Simulation summary

InV3O8 (P1); r2SCAN+U; K/μ: 3.07; longitudinal sound velocity: 6.72 km s⁻¹; vt: 3.20 km s⁻¹; average elastic wave velocity vm: 3.60 km s⁻¹; θD: 463 K; κ_min: 1.4 W/mK
TbIrIn (P-62m); r²SCAN; Ir–In nearest-neighbor distance: 2.75 Å; Tb–Ir nearest-neighbor distance: 3.01 Å
Sr7MgSn8F48 (Fm-3m); r2SCAN0; V/N: 20 Å³ per atom
CuZn2AlSe4 (I-42m), Pm on Cu's site; r2SCAN with HSE06 band edges; unpaired electron count excluding 4f shells at charge +2: 0.00; unpaired electron count excluding 4f shells at charge +1: 1; unpaired electron count excluding 4f shells at charge 0: 0.00
Fe5Sb(PO4)6 (P1); r2SCAN+U; P–O nearest-neighbor distance: 1.50 Å; Fe–O nearest-neighbor distance: 1.92 Å; Sb–O nearest-neighbor distance: 1.93 Å
stannite Cu2HgGeS4 (I-42m), electrons; HSE06 with spin–orbit coupling; largest ratio of power factor to scattering time at 600 K with a thermopower of at least 100 μV/K in magnitude: 4.2 ×10¹⁰ W/(m K² s); largest ratio of power factor to scattering time at 900 K with a thermopower of at least 100 μV/K in magnitude: 9.6 ×10¹⁰ W/(m K² s)
NH4Co(HCO2)Cl2 (C2/c); r2SCAN+U+rVV10; average on-site IFC (N): 1022 N/m; average on-site IFC (H): 249 N/m; average on-site IFC (Co): 135 N/m; average on-site IFC (C): 920 N/m; average on-site IFC (O): 424 N/m; average on-site IFC (Cl): 69 N/m
Ca2AlSbO6 (P21/c), negative charge carriers (e⁻); HSE06 with spin–orbit coupling; Seebeck coefficient (1e+18 cm⁻³ doping, 900 K): -545 μV K⁻¹; Seebeck coefficient (1e+19 cm⁻³ doping, 900 K): -348 μV K⁻¹; Seebeck coefficient (1e+20 cm⁻³ doping, 900 K): -165 μV K⁻¹
orthorhombic La3TaO7(001) on a rhombohedral perovskite praseodymium aluminate (10-14) substrate; r2SCAN+rVV10 with HSE06 band edges (remark: 4f levels left out); barrier height for holes going from La3TaO7 to PrAlO3: 0.70 eV; barrier height for electrons going from PrAlO3 to La3TaO7: 0.18 eV
HfVO4 (P2/c); r2SCAN+U, with HSE06's ε∞; ε(0): 23
NiIr3Sb8 (P2/m); r²SCAN; interband ε2 at 0.5 eV: 19; interband ε2 at 0.75 eV: 17; interband ε2 at 1 eV: 18; interband ε2 at 1.25 eV: 16; interband ε2 at 1.5 eV: 15; interband ε2 at 2 eV: 16
Zn2GeSiP4 (I-4), temp. 300 K; r²SCAN; κ_lat: 31 W/mK; lattice thermal conductivity without isotope scattering: 32 W/mK; lattice thermal conductivity at a crystallite size of 100 nm: 7.4 W/mK; lattice thermal diffusivity (D_lat): 17 mm²/s; constant-volume heat capacity: 1.83 MJ/(m³ K); Cv-weighted anharmonic phonon linewidth as % of frequency: 0.74
Rb2HfI5Br (I4mm); r2SCAN+rVV10; average net Bader charge per Rb atom: 0.87 e; average net Bader charge per Hf atom: 2.14 e; average net Bader charge per I atom: -0.64 e; average net Bader charge per Br atom: -0.67 e
hexagonal tungsten disulfide (0001) with a hexagonal Zr5Si3(10-10) overlayer; r2SCAN+rVV10; shortest interatomic distance across the interface: 2.56 Å; interface dipole potential: -0.83 eV
BaMgSe2 (Pnma), temp. 300 K; r2SCAN+rVV10; median phonon mean free path for heat conduction: 11 nm; median velocity of the phonons responsible for heat conduction: 2.0 km s⁻¹; median phonon scattering time for heat-carrying modes: 5.4 ps
La3BO3N2 (Pnma), C(O) defect, direct coordinates 0.4 0.25 0.42, Wyckoff symbol 4c; r2SCAN with HSE06 band edges; double donor level (2+/+) above Ev: 0.62 eV; double donor level (2+/+) below Ec: 1.53 eV; donor level (+/0) above Ev: 1.34 eV; donor level (+/0) below Ec: 0.81 eV; acceptor level (0/-) above Ev: 1.41 eV; acceptor level (0/-) below Ec: 0.74 eV
Ca3Tl (Fm-3m), (100) surface, ending in half a plane of Ca over CaTl; r²SCAN; surface energy: 0.4 J/m²
omega-phase Nb; r²SCAN; interband ε2 at 0.5 eV: 78; interband ε2 at 0.75 eV: 53; interband ε2 at 1 eV: 50; interband ε2 at 1.25 eV: 55; interband ε2 at 1.5 eV: 41; interband ε2 at 2 eV: 32
Mg3SeTe2 (P-3m1); GGA-PBEsol; enthalpy of formation: -0.9 eV/atom
TaNbNiRh (P4mm); r²SCAN; lightness in the CIE L*a*b* color space: 80; a*: -2; b* value: -1; CIELAB chroma: 2
cubic BAs, Be(B)-Be(B) associate; HSE; net spin moment at charge 0: 0 μB; net spin moment at charge -1: 1 μB; net spin moment at charge -2: 0 μB
Au2ZnGeTe4 (I-42m); GGA-PBEsol; lowest zone-center optical phonon frequency (negative if imaginary): 26.37 cm-1
Ba2Au3As (Fmmm); r²SCAN (remark: metallic, and in good metals electrons carry most of the heat); K/μ: 2.70; longitudinal sound velocity: 2.95 km s⁻¹; vt: 1.47 km s⁻¹; average elastic wave velocity vm: 1.65 km s⁻¹; θD: 161 K; κ_min: 0.35 W/mK
LaAu2Ge2 (P4/nmm); r²SCAN; plasma frequency: 4.28 eV; √⟨v_F²⟩: 6.92 ×10⁵ m/s; ρλ: 20.3 ×10⁻¹⁶ Ω m²; minimum plasma energy ħω_p: 3.36 eV; maximum plasma energy ħω_p: 4.67 eV; product of resistivity and electron mean free path along the most favourable axis: 17.0 ×10⁻¹⁶ Ω m²